Computed values

DFT-HSE06 predicts that NiBa2O4 in I4/mmm, #139 has a calculated band gap of 0.0 eV. DFT-PBEsol gives MoWTaN3 in R3, #146 (uniaxially strained by +1.5% along [0001], zero transverse strain) a calculated band gap of 0.0 eV. r²SCAN+rVV10 predicts that TcRb2Cl6 in Fm-3m, #225 has a calculated band gap of 1.9 eV. DFT-HSE06 predicts that NbCrTe4 in P2/m, #10 has a calculated band gap of 0.0 eV. vdW-DF-cx gives K2ThSnS4 in P2/m a calculated band gap of 1.5 eV. WC predicts that AgBa2LiP2 in P-6m2, #187 (in the unit cell of LiBa2AgAs2) (remark: doubtful: the result may owe much to the strain of another method's geometry) has a calculated band gap of 0.5 eV. DFT-r2SCAN predicts that Pd5Zr in Cmmm, #65 has a calculated band gap of 0.0 eV. optPBE-vdW predicts that GaPd2Y in Pnma, #62 has a calculated band gap of 0.0 eV.